Q: What does r2SCAN give for Zr3NiRhPtAl3 [P-6]?
A: The quadrupole coupling size (Al) is 3.23 MHz and the highest NQR line (Al) is 0.880 MHz.

Task: estimate the r2SCAN result for LiHgPuO5 [C2/c].
Answer: electron density of states mass 7.6 m_e, effective density of conduction states at 300 K 5.3e+20 per cm³, distance to the next conduction band of its spin 0.12 eV, hole mass 3.5 m_e, hole density of states mass 5.9 m_e and effective density of valence states at 300 K 3.6e+20 per cm³

Task: estimate the r2SCAN result for HfZr2Sn [P4/mmm] (remark: metallic, and in good metals electrons carry most of the heat).
Answer: bulk over shear modulus 2.41, longitudinal sound speed 4.33 km/s, transverse sound speed 2.24 km/s, mean sound speed 2.50 km/s, Debye temperature 266 K and minimum lattice thermal conductivity 0.62 W/(m K)

Q: What does HSE06 give for CuMnP2S6 [C2]?
A: The calculated layer band gap is 1.15 eV.

Q: What does r²SCAN+rVV10 give for amorphous Al79Na21 oxide (remark: a learned potential made the glass)?
A: The density is 2.868 g/cm³, the Young's modulus is 116.285 GPa, the mean coordination of the cations is 4.625, the mean bond length is 1.959 Å and the formation energy is -3.056 eV/atom.

Q: What does r2SCAN give for BaZnSbF7 [P21/c]?
A: The field gradient Vzz (Ba) is -12.2 ×10²¹ V/m², the field gradient's asymmetry (Ba) is 0.32, the quadrupole coupling size (Ba) is 69.6 MHz, the highest NQR line (Ba) is 35.4 MHz, the field gradient Vzz (Zn) is -6.59 ×10²¹ V/m² and the field gradient's asymmetry (Zn) is 0.27.

Q: What does r²SCAN+rVV10 give for a hexagonal Ti2InN (0001)/enargite-type Cu3PSe4 (110) stack?
A: The shortest distance across is 2.40 Å and the interface dipole is -0.04 eV.

Task: estimate the r2SCAN result for GaAl3P2Sb2 [Amm2] (-1% [001] uniaxial strain).
Answer: calculated smallest direct gap 0.830 eV

Task: estimate the r²SCAN+rVV10 shifted to the HSE06 gap result for KUH2Cl8 [P-1].
Answer: refractive index at long wavelengths 1.67, electronic permittivity 2.79, refractive index at 589 nm 1.70, birefringence at long wavelengths 0.066, birefringence at 589 nm 0.070 and Abbe number 33

Q: What does r2SCAN give for Mo12NiSi3 [Pmmm]?
A: The unscreened plasma energy of free electrons is 3.73 eV, the least unscreened plasma energy over polarisations is 2.65 eV, the lowest plasmon is 23.16 eV, the sunlight absorbed by an opaque piece is 35 %, the daylight through a 10 nm film is 12 % and the width of hyperbolic range is 0.00 eV.

Q: What does HSE06 give for Rb2PdOSe [Imm2]?
A: The calculated smallest direct gap is 2.798 eV.

Task: estimate the r2SCAN result for ScTaAl2 [P4/mmm].
Answer: bulk modulus 117 GPa

Q: What does r²SCAN+rVV10 give for La4SiSbSe2 [P2/m]?
A: The states at the Fermi level is 0.29 per eV per atom.

Task: estimate the r²SCAN+U result for MnSb2O6 [P-31m].
Answer: electron mass (in the ab plane) 0.30 m_e and electron mass (along c) 0.40 m_e

Task: estimate the r2SCAN result for NiSi on Si(111), with segregated In.
Answer: interface energy 1.23 J/m²

Q: What does r²SCAN + SOC give for n-type conduction in YPS [Pnma] (remark: The undoped crystal's own electrons and holes change the coefficient by 10 μV/K or more up to 10¹⁸ per cm³ at 600 K and up to 10¹⁹ at 900 K, and the second set's often at heavier doping and lower temperature too. Those values hang on the gap, and on giving electrons and holes the same relaxation time. r2SCAN usually makes a gap too narrow. HSE06 gives these bands a gap of 0.89 eV)?
A: The Seebeck coefficient at 900 K (doping 1e+18 per cm³) is -263 μV/K, the Seebeck coefficient at 900 K (doping 1e+19 per cm³) is -298 μV/K, the Seebeck coefficient at 900 K (doping 1e+20 per cm³) is -193 μV/K and the Seebeck coefficient at 900 K (doping 1e+21 per cm³) is -70 μV/K.

Q: What does r2SCAN give for Ta6NbGa [Pm-3]?
A: The unscreened plasma energy of free electrons is 3.25 eV, the lowest plasmon is 20.92 eV, the plasmonic quality −ε1/ε2 at 633 nm is 0.24, the sunlight absorbed by an opaque piece is 34 %, the daylight through a 10 nm film is 18 % and the mean interband ε2 from 800 to 2500 nm is 73.

Q: What does r²SCAN+rVV10 give for BiSnF5 [C2]?
A: The density is 6.67 g/cm³, the energy above competing phases is 34 meV/atom and the cohesive energy is 4.03 eV/atom.

Q: What does HSE06 give for Ca2SI2 [R-3m]?
A: The calculated least direct gap is 4.37 eV, the calculated band gap with spin-orbit coupling is 3.36 eV and the calculated least direct gap with spin-orbit coupling is 4.13 eV.

Q: What does r2SCAN give for PaO(PO4) [C2/c]?
A: The distance to the next valence band is 0.24 eV.

Task: estimate the r2SCAN result for Ti2Si [P63/mmc].
Answer: mean Bader charge (Ti) 0.91 e and mean Bader charge (Si) -1.81 e

Task: estimate the optB88-vdW result for Sr2Mo2CP2 [C2/m] (at the lattice parameters of Sr2Mn2CP2).
Answer: density of states within about 0.2 eV of the Fermi level 0.598 states/eV per atom

Task: estimate the r²SCAN with HSE06 band edges result for the V4As3/CdS (10-10) contact (remark: this method failed its lab check).
Answer: electron barrier 0.16 eV and hole barrier 2.00 eV

Task: estimate the r²SCAN + SOC result for Nb2MoFe [P4/mmm].
Answer: magnetic anisotropy constant 0.65 MJ/m³, magnetic anisotropy energy 0.26 meV per magnetic atom, magnetic anisotropy field 6.3 T, magnetic hardness parameter 3.50, bound on the energy product 13 kJ/m³ and spin magnetisation 0.26 T